Calculated properties

According to r2SCAN, against HSE06's band edges, the Ag_i defect in ordered HfGe0.5Si0.5O4 (space group #2) has a donor level below the CBM of 1.84 eV, a depth of the defect's deepest level from the nearer band edge of 1.84 eV and an E_A − E_V of 4.49 eV.

According to r2SCAN+rVV10, against HSE06's band edges, the P_S defect in AlGaCuLiS4 (space group #82) has a donor level below the CBM of 3.46 eV, an E_A − E_V of 1.35 eV and a depth of the defect's deepest level from the nearer band edge of 1.35 eV.

At the r2SCAN+rVV10, against HSE06's band edges level, the Fe_P defect in PNF2 (space group #36) shows a donor level below the CBM of 7.04 eV, an E_A − E_V of 3.04 eV, a depth of the defect's deepest level from the nearer band edge of 3.04 eV, a peak emission energy E_em of the defect of 3.80 eV and a classical capture barrier of 4.43 eV.

According to r2SCAN+rVV10, against HSE06's band edges, the H_i defect in LiSiB6 (space group #64) has a donor level below the CBM of 0.65 eV, an E_A − E_V of 1.71 eV, a depth of the defect's deepest level from the nearer band edge of 0.65 eV and a formation energy of interstitial H⁺ with the Fermi level at the valence band maximum of 0.64 eV.

At the r2SCAN, against HSE06's band edges level, a vanadium atom occupying an Y lattice site in tetragonal YOF shows a donor level below the CBM of 4.04 eV, an E_A − E_V of 4.29 eV and a depth of the defect's deepest level from the nearer band edge of 2.60 eV.

According to a hydrogen-like model (on r2SCAN's band mass), the Ga_i defect in AlGaMgO4 (space group #91) (remark: a hydrogen-like estimate) has a donor level below the CBM of 0.07 eV.

At the r2SCAN, against HSE06's band edges level, the Te_S defect in zinc-blende BeS shows a donor level below the CBM of 3.53 eV and a depth of the defect's deepest level from the nearer band edge of 0.56 eV.

At the r2SCAN+rVV10, against HSE06's band edges level, the Cl_i defect in ordered Mg0.5Hg0.5Se0.5S0.5 (space group #160) shows a donor level below the CBM of 0.62 eV, an E_A − E_V of 0.62 eV and a depth of the defect's deepest level from the nearer band edge of 0.62 eV.